{"formula": "PaPb3", "sg": "Pm-3m, #221", "case": "gap: HSE06, wavelength: 365, period: 100, width: 30, height: 150", "xc": "Meep, on PBEsol", "WGP ER (λ = 365 nm) [dB]": 32.4, "TM transmittance of the wire-grid polarizer at 365 nm [%]": 70}
{"formula": "SrMg9Al3", "sg": "C2/m, #12", "xc": "Meep, on r2SCAN", "WGP ER (λ = 365 nm) [dB]": 22.9, "TM transmittance of the wire-grid polarizer at 365 nm [%]": 78}
{"formula": "Rh3IrW2O12", "sg": "Cmm2, #35", "xc": "Meep, on r2SCAN+U with the gap of HSE06", "WGP ER (λ = 365 nm) [dB]": 24.2, "TM transmittance of the wire-grid polarizer at 365 nm [%]": 66}
{"formula": "Ra3Ga", "sg": "P63/m, #176", "xc": "Meep, on r2SCAN", "WGP ER (λ = 365 nm) [dB]": 17.2, "TM transmittance of the wire-grid polarizer at 365 nm [%]": 62}